{"compound": "YMo2SbO9", "space_group": "C2/c", "system": "Zr on Y's site, site 4e at 0 0.67 0.25, in the growth that favours it most", "method": "r²SCAN with HSE06 band edges", "remark": "further charges may be stable", "formation energy at the VBM for charge state +1 [eV]": -1.94, "formation energy at the VBM for charge state 0 [eV]": 1.06}
{"compound": "KNaTe", "space_group": "#62", "system": "sodium-site vacancy, in the growth limit that most favours this defect", "method": "r²SCAN+rVV10 with HSE06 band edges", "remark": "further charges may be stable", "formation energy at the VBM for charge state 0 [eV]": 0.86, "formation energy at the VBM for charge state -1 [eV]": 1.59}
{"compound": "Ba5Ta4O15", "space_group": "P-3m1", "system": "interstitial H, in the growth that favours it most", "method": "r²SCAN with HSE06 band edges", "formation energy at the VBM for charge state +1 [eV]": -2.31, "formation energy at the VBM for charge state -1 [eV]": 6.07}
{"compound": "InGaAlSb3", "space_group": "Imm2", "system": "Al on Ga's site, in the growth that favours it most", "method": "r²SCAN+rVV10 with HSE06 band edges", "formation energy at the VBM for charge state 0 [eV]": 0.00}